Calculated properties

CaO (100) covered by FeRh (100) by r²SCAN+rVV10 with HSE06 band edges (remark: this method failed a lab check: a barrier's change between two metals on one substrate) => electron barrier height 2.48 eV, hole barrier height 2.83 eV
Sr2Zr3O8 (space group C2/m), Zr_{Sr} center by DD-RSH-CAM (remark: further charges may be stable) => double donor level (+2/+1) above E_v 6.17 eV, double donor level (+2/+1) below E_c 1.02 eV
PF3 (space group Ama2) by G0W0+BSE => electron–hole binding energy of the lowest direct excitonic state 2.869 eV, E_X (lowest bright state) 7.582 eV, RI at 589 nm (incl. excitons) 1.398
Na4IrO4 (space group I4/m) by GW (G0W0@r²SCAN) => computed band gap 2.76 eV
FeSi2 (space group Cmce) by r²SCAN+rVV10 (remark: doubtful: it includes the strain energy of another functional's geometry) => E_f -0.31 eV atom⁻¹ [lab value: formation enthalpy = -19.4 kcal/mol (β-lebeauite, 298 K)]
BaPbHgO2Br2 (space group Cm) by r²SCAN+rVV10 => B/G ratio 2.35, longitudinal elastic wave velocity (v_l) 2.92 km s⁻¹, shear wave velocity 1.52 km s⁻¹, Debye velocity 1.70 km s⁻¹, Debye temperature (Θ_D) 174 K, minimum lattice thermal conductivity 0.39 W/m-K
Nb2WSe2S4 (space group Cm) by r²SCAN+D4 => E_f -1.02 eV atom⁻¹
Al2Te5 (space group C2/m), holes by HSE06 + spin-orbit coupling => largest ratio of power factor to scattering time at 300 K 14 ×10¹⁰ W/(m K² s), largest ratio of power factor to scattering time at 600 K 30 ×10¹⁰ W/(m K² s), largest ratio of power factor to scattering time at 900 K 40 ×10¹⁰ W/(m K² s)
La2Ir3ZnGa4 (space group P-4m2) by r2SCAN meta-GGA => elastic modulus c11 143 GPa, elastic modulus c12 113 GPa, elastic modulus c13 115 GPa, elastic modulus c33 161 GPa, elastic modulus c44 38.0 GPa, elastic modulus c66 8.9 GPa
Ni3Ag (space group Pm-3m) by DFT (PBEsol) (remark: without LO-TO splitting) => highest phonon wavenumber at q = 0 (without LO–TO splitting) 268 cm^-1
Sr2GaBi4 (space group I4/mmm) by r²SCAN+rVV10 => mean Sr Bader volume 20.6 Å³, mean Ga Bader volume 25.9 Å³, mean Bi Bader volume 40.6 Å³
TaMoSe4 (space group Pm), sheet, 1 layer by r²SCAN+D3(BJ) => E_f -0.73 eV atom⁻¹
ZrPd3Au2 (space group Cmmm), +1% biaxial strain in the (001) plane by HSE06 hybrid DFT => lowest zone-centre optic mode frequency (negative when imaginary) 77.64 cm^-1
LaMnAgGe2 (space group I-4m2) by r2SCAN meta-GGA => computed band gap 0.00 eV
GdZnInSe3 (space group Cmcm) by r²SCAN+rVV10 => shortest Zn–Se distance 2.43 Å, shortest Gd–Se distance 2.88 Å, shortest In–Se distance 3.31 Å
ZrTa2B4 (space group Immm) by r2SCAN meta-GGA (remark: metallic, and in good metals electrons carry most of the heat) => B/G ratio 1.21, longitudinal elastic wave velocity (v_l) 7.32 km s⁻¹, shear wave velocity 4.59 km s⁻¹, Debye velocity 5.05 km s⁻¹, Debye temperature (Θ_D) 681 K, minimum lattice thermal conductivity 1.9 W/m-K
ZrOF2 (space group Pca2_1) by HSE06 hybrid DFT => computed single-layer band gap 5.98 eV
a-Si24As22Te54 by r2SCAN meta-GGA (remark: a learned potential made the glass) => dielectric constant κ (static) 14.089
DyTmGeI2 (space group R3m) by r²SCAN+rVV10 (remark: 4f levels left out) => convex hull distance ΔE_hull 1 meV/atom, ρ_calc 6.92 g/cm³, formation energy with SOC -1.406 eV atom⁻¹
La6WO12 (space group R-3), (11-20) surface, ending in La over O by r2SCAN meta-GGA => depth of empty surface states below the conduction band minimum 0.54 eV, directionally averaged tensile surface stress 1.4 N/m
apatite-type Pb5V3O12F by r2SCAN meta-GGA => cell volume per atom 15.9 Å^3/atom
Sr2Ga7Si (space group P-4m2) by r2SCAN meta-GGA => ρλ along the worst axis 99.4 ×10⁻¹⁶ Ω m²
CsCu2BiCl6 (space group R-3) by DFT (PBEsol) => bulk modulus B 15 GPa
BaZrO3 (space group I4/mcm), interstitial Zr by r²SCAN with HSE06 band edges (remark: further charges may be stable) => emission linewidth at 300 K for hole capture by the +3 charge state 0.72 eV
Ga2V4O9 (space group C2/c) by r²SCAN+U => V_zz(Ga) 2.32 ×10²¹ V/m², Ga-site field-gradient asymmetry parameter 0.48, magnitude of e²qQ/h at the Ga site 9.57 MHz, highest Ga NQR frequency 4.97 MHz
a-Si0.69Ca0.22Al0.09O0.503N0.821 by r²SCAN+rVV10 (remark: a learned potential made the glass) => volumetric mass density 2.914 g/cm³, elastic modulus (E) 143.147 GPa, mean cation coordination number 4.487, bond length averaged over all bonds 1.961 Å, ΔE_f -1.884 eV atom⁻¹
Y2Sc3Sn4 (space group P2_1/c) by r2SCAN meta-GGA => bulk modulus B 73 GPa
ordered Mg0.5Hg0.5S (space group P3m1), p-type carriers by HSE06 + spin-orbit coupling => thermopower at 900 K for a doping level of 1e+18 cm⁻³ 718 uV/K, thermopower at 900 K for a doping level of 1e+19 cm⁻³ 520 uV/K, thermopower at 900 K for a doping level of 1e+20 cm⁻³ 322 uV/K, thermopower at 900 K for a doping level of 1e+21 cm⁻³ 134 uV/K
MgMnP2O7 (space group P2_1/c) by r²SCAN+U => convex hull distance ΔE_hull 5 meV/atom, ρ_calc 3.35 g/cm³
Sc3Zn2Si3 (space group Cmcm) by r2SCAN meta-GGA => average net Bader charge per Sc atom 1.45 e, average net Bader charge per Zn atom -0.37 e, average net Bader charge per Si atom -1.21 e
CuGaSe2 (110) covered by MgSiAs2 (110) by r²SCAN+rVV10 (remark: this method missed its lab check) => ΔE_v (film relative to the substrate) -0.52 eV, ΔE_c (film relative to the substrate) 0.36 eV
La5Pd2Bi (space group I4/mcm) by r2SCAN meta-GGA => lanthanum 5d density of states at the Fermi energy per eV per lanthanum atom 1.05, lanthanum 4f density of states at the Fermi energy per eV per lanthanum atom 0.12, palladium 4d density of states at the Fermi energy per eV per palladium atom 0.14, bismuth 6s density of states at the Fermi energy per eV per bismuth atom 0.033, bismuth 6p density of states at the Fermi energy per eV per bismuth atom 0.17